DFT results

Compound & Space group & Functional & Remark & Result & experiment \\
\hline
åkermanite-type Ba$_2$Ge$_2$MnO$_7$ & - & r2SCAN+U & - & band-gap shift per unit pressure 6.3 meV/GPa; calculated slope of E$_g$ versus the natural logarithm of volume -0.49 eV; calculated direct band gap deformation potential ∂E$_g$,dir/∂ln V -0.42 eV; relative change in magnetic moment per unit volumetric strain, (dM/M)/(dV/V) 0.02; bulk modulus (K) 78.2 GPa & - \\
Sr2PdHfO6 & P21/c & DFT-r2SCAN & - & band-gap shift per unit pressure 23.3 meV/GPa; calculated slope of E$_g$ versus the natural logarithm of volume -4.03 eV; calculated direct band gap deformation potential ∂E$_g$,dir/∂ln V -3.99 eV; bulk modulus (K) 173 GPa & - \\
C$_{17}$H$_{16}$N$_2$ & P$\bar{1}$ & r2SCAN+rVV10 & - & band-gap shift per unit pressure -86.0 meV/GPa; calculated slope of E$_g$ versus the natural logarithm of volume 1.00 eV; calculated direct band gap deformation potential ∂E$_g$,dir/∂ln V 0.91 eV; bulk modulus (K) 11.6 GPa & - \\
MgO$_3$Si & Pbca & DFT-r2SCAN & - & band-gap shift per unit pressure 36.4 meV/GPa; calculated slope of E$_g$ versus the natural logarithm of volume -3.93 eV; calculated direct band gap deformation potential ∂E$_g$,dir/∂ln V -3.93 eV; bulk modulus (K) 108 GPa & bulk modulus = 107.8 GPa (enstatite) \\
NdRbS$_2$ & R$\bar{3}$m & r2SCAN+rVV10 & 4f levels left out & band-gap shift per unit pressure -41.9 meV/GPa; calculated slope of E$_g$ versus the natural logarithm of volume 1.88 eV; calculated direct band gap deformation potential ∂E$_g$,dir/∂ln V 2.23 eV; bulk modulus (K) 44.9 GPa & - \\
ordered Sr$_{0.25}$Ca$_{0.75}$Te & Cmmm & r2SCAN+rVV10 & - & band-gap shift per unit pressure -67.9 meV/GPa; calculated slope of E$_g$ versus the natural logarithm of volume 2.74 eV; calculated direct band gap deformation potential ∂E$_g$,dir/∂ln V 2.74 eV; bulk modulus (K) 40.3 GPa & - \\
BeF$_2$H$_6$N$_2$ & P2$_1$/c & r2SCAN+rVV10 & - & band-gap shift per unit pressure 137 meV/GPa; calculated slope of E$_g$ versus the natural logarithm of volume -3.33 eV; calculated direct band gap deformation potential ∂E$_g$,dir/∂ln V -3.33 eV; bulk modulus (K) 24.3 GPa & - \\
MnPtS$_4$ & C2/m & r2SCAN+rVV10 & - & band-gap shift per unit pressure -176 meV/GPa; calculated slope of E$_g$ versus the natural logarithm of volume 4.61 eV; calculated direct band gap deformation potential ∂E$_g$,dir/∂ln V 3.87 eV; relative change in magnetic moment per unit volumetric strain, (dM/M)/(dV/V) 0.24; bulk modulus (K) 26.3 GPa & - \\
As$_4$Ca$_5$ & Cmce & r2SCAN+rVV10 & - & band-gap shift per unit pressure -28.8 meV/GPa; calculated slope of E$_g$ versus the natural logarithm of volume 1.49 eV; calculated direct band gap deformation potential ∂E$_g$,dir/∂ln V 0.58 eV; bulk modulus (K) 51.8 GPa & - \\
CuInO$_6$Te & P4$_2$nm & DFT-r2SCAN & - & band-gap shift per unit pressure 25.5 meV/GPa; calculated slope of E$_g$ versus the natural logarithm of volume -4.56 eV; calculated direct band gap deformation potential ∂E$_g$,dir/∂ln V -4.87 eV; relative change in magnetic moment per unit volumetric strain, (dM/M)/(dV/V) -0.09; bulk modulus (K) 179 GPa & - \\
BaGaAlS4 & P4/nbm & r2SCAN+rVV10 & - & band-gap shift per unit pressure 2.6 meV/GPa; calculated slope of E$_g$ versus the natural logarithm of volume -0.10 eV; calculated direct band gap deformation potential ∂E$_g$,dir/∂ln V -0.59 eV; bulk modulus (K) 36.6 GPa & - \\
AgBa$_2$CuF$_2$Te$_2$ & P$\bar{4}$m2 & DFT-r2SCAN & - & band-gap shift per unit pressure -24.9 meV/GPa; calculated slope of E$_g$ versus the natural logarithm of volume 1.17 eV; calculated direct band gap deformation potential ∂E$_g$,dir/∂ln V 1.17 eV; bulk modulus (K) 46.8 GPa & - \\
La2TiVS6 & P21/c & DFT-r2SCAN & - & band-gap shift per unit pressure -13.7 meV/GPa; calculated slope of E$_g$ versus the natural logarithm of volume 1.12 eV; calculated direct band gap deformation potential ∂E$_g$,dir/∂ln V 0.98 eV; relative change in magnetic moment per unit volumetric strain, (dM/M)/(dV/V) 0.36; bulk modulus (K) 82.2 GPa & - \\
GdLiSe$_2$ & R$\bar{3}$m & DFT-r2SCAN & - & band-gap shift per unit pressure -98.9 meV/GPa; calculated slope of E$_g$ versus the natural logarithm of volume 4.15 eV; calculated direct band gap deformation potential ∂E$_g$,dir/∂ln V 4.18 eV; relative change in magnetic moment per unit volumetric strain, (dM/M)/(dV/V) 0.01; bulk modulus (K) 42.0 GPa & - \\
C10H11CdNO8 & #2 & r2SCAN+rVV10 & - & band-gap shift per unit pressure -169 meV/GPa; calculated slope of E$_g$ versus the natural logarithm of volume 3.99 eV; calculated direct band gap deformation potential ∂E$_g$,dir/∂ln V 3.92 eV; bulk modulus (K) 23.6 GPa & - \\
ordered Sr$_{0.5}$Ca$_{0.5}$Se & P4/nmm & r2SCAN+rVV10 & - & band-gap shift per unit pressure -46.4 meV/GPa; calculated slope of E$_g$ versus the natural logarithm of volume 2.30 eV; calculated direct band gap deformation potential ∂E$_g$,dir/∂ln V 2.30 eV; bulk modulus (K) 49.6 GPa & - \\